compound, symmetry, system, theory, remark, result, experimental value
Rb2Se3 (rubidium selenide), Cmc21, "(010) surface, outermost layer Se, subsurface 2 Se", r²SCAN+rVV10, -, surface energy σ 0.38 J/m2, -
Ti3P-type Nb3Si, P42/n, "Si 2p level, reference: silicon, in space group 227", r²SCAN, -, core-electron binding energy (CEBE) measured from the Fermi level 98.10 eV; core-level binding energy shift -0.69 eV; initial-state BE shift -0.50 eV; final-state contribution to the CLS -0.19 eV, -
Ir3SiO8, Immm, at the lattice parameters of Ir3RuO8, TM, -, density of states within about 0.4 eV of the Fermi energy 0.437 states/eV per atom, -
intermetallic MnRhPd6, Fmmm, -, MACE-MPA-0 (machine-learned potential), -, lowest zone-center optical phonon frequency (negative if imaginary) 85.04 cm^-1, -
Bi2Sn2O7, Cc, -, r²SCAN, -, "spontaneous electric polarisation (Ps) 4.4 μC/cm²; barrier height for polarisation switching, upper bound 8.8 meV atom⁻¹; upper bound on the polar well depth 8.8 meV atom⁻¹; upper bound on the theoretical polarization switching field 35.5 MV/cm; excess energy of the non-polar reference phase over the polar crystal 8.8 meV atom⁻¹", -
intermetallic ScMg2Ni, I4/mmm, -, r²SCAN, -, 3d-projected local density of states at the Fermi level per eV per scandium atom 0.94; 3d-projected local density of states at the Fermi level per eV per nickel atom 0.57, -
BaHf(AsO4)2, P-3, -, r²SCAN, -, r²SCAN bandgap excluding SOC 4.94 eV, -
V3MnIr4, Cmmm, -, r²SCAN, -, "normalized volume derivative of the magnetic moment, (V/M)(dM/dV) 2.09; incompressibility K 254 GPa", -
ZnHfN2 (zinc hafnium nitride), P3m1, -, "AMSET without the carriers' screening of phonons (r²SCAN's bands fitted to HSE06's, with spin-orbit coupling)", -, "hole mobility at 600 K (AMSET) 21 cm² V⁻¹ s⁻¹; AMSET-calculated p-type power factor maximized over carrier concentration at 600 K 8.4 μW/(cm K²); Seebeck coefficient calculated with AMSET at 600 K and a hole concentration of 10¹⁹ cm⁻³ 332 μV K⁻¹; ZT_max (p-type, T = 600 K, κph assumed) 0.34; hole mobility μh at 600 K along the second-highest-mobility axis (AMSET) 28 cm² V⁻¹ s⁻¹; intrinsic hole–polar-phonon scattering rate at 600 K 125.0 per ps", -
intermetallic Pt3AuSn8, R-3, at 1.5 GPa, CHGNet 0.3.0 (machine-learned potential), -, volume per atom 23.5 Å³ per atom, -
Sr4GeI4, C2/m, -, r²SCAN+rVV10, -, calculated band gap 0.64 eV, -
Ca2Mg2As3, C2/m, -, r²SCAN, without LO-TO splitting, maximum zone-center phonon frequency (no LO-TO splitting) 337 cm^-1, -
Co5Mn3O16 (cobalt manganese oxide), Cm, -, r²SCAN+U, -, bulk modulus 156 GPa, -
Yb3B5O12, Pmna, -, r²SCAN, -, Yb 5d electron count per atom (filled states) 1.1; VBM-referenced center of mass of the occupied Yb 5d partial DOS -3.46 eV; Yb 4f electron count per atom (filled states) 13.1; VBM-referenced center of mass of the occupied Yb 4f partial DOS -1.39 eV; B 2p electron count per atom (filled states) 1.1; VBM-referenced center of mass of the occupied B 2p partial DOS -5.73 eV, -
BaB3C2N, Cmcm, -, r²SCAN, -, net magnetization 0.00 μ_B/atom, -
Pb2SBr2, Cmcm, -, r²SCAN+rVV10 shifted to the HSE06 gap, -, refractive index for 589 nm light polarised parallel to the a-axis 2.74; nb(589 nm) 2.71; index of refraction along c at a wavelength of 589 nm 2.70, -
Ge3Si3As, Pnma, -, "r²SCAN, from the Fermi surface", -, average plasma frequency 3.22 eV, -
Ca3SeC3, Cmmm, -, PBEsol+D4, -, calculated minimum direct energy gap 0.425 eV, -
Pm-3m Ti3AlC(111) on I-42d SiO2(101), -, -, r²SCAN+rVV10 with HSE06 band edges, this method failed a lab check: a barrier's change between two metals on one substrate, Ec − EF at the interface 2.66 eV; EF − Ev at the interface 5.17 eV, -
TiTa2Mo, P4/mmm, -, r²SCAN, -, Ta quadrupolar coupling constant CQ (absolute value) 59.8 MHz; highest Ta NQR frequency 12.8 MHz; EFG tensor eigenvalue Vzz for Mo -0.93 ×10²¹ V/m²; (Vxx − Vyy)/Vzz at the Mo site 0.00; Mo quadrupolar coupling constant CQ (absolute value) 0.494 MHz; highest Mo NQR frequency 0.148 MHz, -
Fe3Mn2Pt4Ni3, P2/m, -, PBEsol+DMFT, -, largest persistent d-electron local moment in the paramagnet 3.457 μB; maximum instantaneous local moment of a d shell 3.645 μB, -
Cd2Si2AsP3 (30-1), C2, slab: large, the study of adsorption in HSE06 (starting from r²SCAN's structures), -, CO adsorption energy (HSE06) -0.32 eV, -
SnSe, P213, -, vdW-DF3-opt2, -, calculated density 5.69 g cm⁻³, "SnSe (orthorhombic, Pnma): density 6.18 g/cm³"
intermetallic LaMgBi3, Pbcm, -, r²SCAN+rVV10, -, ΔEf -0.59 eV per atom, -